DFT results

| Formula | Symmetry | Theory | Result |
|---|---|---|---|
| Cu₃PSe₄ | I-42m, tetragonal | r2SCAN+rVV10 | unit cell volume 322.6 Å³; number of formula units Z 2 |
| Ac2NiFeO6 | Fm-3m | r2SCAN+U | unit cell volume (40 atoms) 490.0 Å³; volume per atom 12.25 Å³ |
| IrCu2Al4 | Cmmm | r²SCAN | unit cell volume 200.5 Å³; number of formula units Z 2 |
| Zr₃N₂ | R-3m, rhombohedral | r²SCAN | unit cell volume (hexagonal axes) 218.4 Å³; number of atoms in the cell 15 |